Calculated properties

Compound & Symmetry & Case & Theory & Result \\
\hline
HTeSe₂ & C2/m & - & r²SCAN+rVV10 & plasma frequency 6.18 eV; rms Fermi velocity 13.4 ×10⁵ m/s; resistivity times mean free path 17.6 ×10⁻¹⁶ Ω m²; lowest plasma frequency 0.70 eV; highest plasma frequency 7.99 eV; resistivity times mean free path along best axis 11.8 ×10⁻¹⁶ Ω m² \\
molybdenum dinitride & P6̄m2 & at a temperature of 300 K & r2SCAN & lattice thermal conductivity 160 W/(m K); isotopically pure lattice thermal conductivity 210 W/(m K); lattice thermal conductivity in 100 nm grains 47 W/(m K); lattice thermal diffusivity 59 mm²/s; isochoric heat capacity 2.62 MJ/(m³ K); heat capacity weighted anharmonic linewidth percent of frequency 0.20 \\
BaMg2F6 & P4/mmm & (112) surface, ending in Mg over 2 F, from the bulk band edges & r2SCAN & surface ionization energy 8.52 eV \\
In₂Ga₂AlAs₅ (indium gallium aluminum arsenide) & I4̄m2 & under biaxial strain of +0.8% in the (001) plane & PET-OMat-S (machine-learned potential) & lowest optical phonon at the zone centre (negative if imaginary) 47.07 cm⁻¹ \\